DFT results

With r2SCAN+rVV10, we obtain for RePdP2 (space group C2/m) a unit cell volume (Z = 4) of 252.8 Å³.
Calculations on orthorhombic barium bismuth tantalum oxide Ba₄BiTaO₈ (space group Cmmm, #65) with r2SCAN+D3(BJ) yield a conventional cell volume (Z = 2) of 492.5 Å³.
With SevenNet-0 (machine-learned potential), we obtain for As2CuO4 (space group P4/ncc) (remark: not the ground state) a unit cell volume (28 atoms) of 393.9 Å³.
With AM05, we obtain for orthorhombic zinc tantalum oxide ZnTa₂O₆ (space group Imm2, #44) a volume of the conventional unit cell (18 atoms) of 217.4 Å³.